| Compound | Symmetry | Functional | Remark | Total magnetic moment per formula unit [μB] |
|---|---|---|---|---|
| TlZr3C2S2 | No. 166 | r²SCAN | - | 0.00 |
| Ga2BeSiAs4 | No. 121 | r²SCAN | - | 0.00 |
| Ba3Mn2WO9 | P-3m1 | r2SCAN+U | - | 8.00 |
| Rh2MnTe2Se2 | No. 12 | r²SCAN | - | 0.00 |
| ZnZr4ScSb2 | No. 140 | r2SCAN+rVV10 | - | 0.00 |
| TiAs2 | No. 129 | r²SCAN | - | 0.00 |
| RuFeRb2O6 | No. 160 | LDA+U | another spin order may be lower | 3.23 |
| Cd6Li | No. 123 | r²SCAN | - | 0.00 |
| LaCuZn4Si2 | P4/mmm | r²SCAN | - | 0.00 |
| C15 Pt2Tm | - | MS2 | 4f moments left out | 0.00 |
| Ni7CdAg23BaF48 | No. 2 | r2SCAN+U | - | 7.00 |
| Co2La | No. 191 | OFR2 | other calculations of this phase find no net moment | 1.39 |
| Pt2VSe6 | No. 164 | PBEsol | another spin order may be lower | 1.30 |
| TiScK2As2O | No. 71 | r²SCAN | - | 0.96 |
| VAgO3 | No. 160 | r2SCAN+U | - | 0.00 |
| AuNa2Sb | No. 63 | r²SCAN | - | 0.00 |
| Th2ReOs3 | Amm2 | r²SCAN | - | 0.00 |
| Nb4CuC3Sb | P3m1 | r²SCAN | - | 0.00 |
| PtMn3N | No. 115 | PBEsol | - | 0.00 |
| Cr4CdAgSe8 | No. 216 | r²SCAN | - | 11.21 |
| CrSe2 | P-3m1 | LDA | - | 2.17 |
| Al2Zn2Ir3 | No. 139 | r²SCAN | - | 0.00 |
| Na5GaGe2 | P21/m | r²SCAN | - | 0.00 |
| TaK3Te2Se2 | No. 42 | r2SCAN+rVV10 | - | 0.00 |
| SbNi2GaO6 | No. 146 | PBEsol+SOC | - | 0.00 |
| BeMgTe2 | No. 122 | PBE0 | - | 0.00 |
| Sn2Fe2Si | No. 67 | r²SCAN | - | 0.00 |
| Cr5Sr4O9 | No. 65 | r²SCAN | - | 0.00 |
| AlZnZrGe | No. 47 | r²SCAN | - | 0.00 |
| IrNi2CuO6 | No. 1 | r2SCAN+U | - | 2.0 |
| Co6PbF14 | No. 148 | r2SCAN+U | - | 0.00 |
| NpAsSe | No. 129 | PBEsol+SOC | another spin order may be lower | 3.17 |